compound	symmetry	system	theory	remark	result
Ti5ZnSn3	P63/mcm	-	r2SCAN meta-GGA	-	tin 5p occupation number per atom 3.2; E_F-referenced center of mass of the occupied Sn 5p partial DOS -2.89 eV
Ga4FeSr	Pmma	substitutional Ge on the Ga site (4-fold site), 1 of 16 replaced	r²SCAN+rVV10	doubtful: it includes the strain energy of another functional's geometry	substitutional energy 0.2 eV
C26H20N2O4S4	P-1	-	r²SCAN+rVV10	-	electron effective mass m_e* (15° off the b-axis) 1.5 m₀; conduction-band effective mass 15° off the bc-plane normal 7.4 m₀
Sr5Au2	C2/c	-	r2SCAN meta-GGA	elastically unstable	C46 -2.2 GPa
Bi2MgBa	I4/mmm	-	r²SCAN+rVV10	metallic, and in good metals electrons carry most of the heat	B/G 1.36; P-wave velocity V_P 3.14 km s⁻¹; shear wave velocity 1.91 km s⁻¹; average sound velocity 2.11 km s⁻¹; T_Debye 194 K; minimum lattice thermal conductivity 0.37 W/m-K
ScGa	Cmcm	(100) surface, 4.0 Å film	HSE06 hybrid DFT	doubtful: it includes the strain energy of another functional's geometry	surface energy σ 1.6 J/m²
SnAuSr	Pnma	-	r2SCAN meta-GGA	-	average Bader volume of Sr 19.4 Å3; average Bader volume of Au 31.1 Å3; average Bader volume of Sn 29.0 Å3
InLaTl2Cl6	P21/c	-	r²SCAN+rVV10	-	E_hull 78 meV atom⁻¹; energy of cohesion 3.72 eV/atom; D_calc 4.57 g/cm³; formation energy with SOC -1.738 eV/atom